TcPt3B (space group P-3m1), compare: unasked by BEEF-vdW -> formation energy in BEEF-vdW -0.170 eV per atom, spread of the formation energy over BEEF-vdW's ensemble 0.031 eV per atom